Within r2SCAN meta-GGA, CuAu3 in Pm-3m is found to have a scattering efficiency of the strongest Raman line of 0 ×10⁻⁹ per cm per sr and a summed Raman efficiency ΣS_i (all peaks) of 0 ×10⁻⁹ per cm per sr.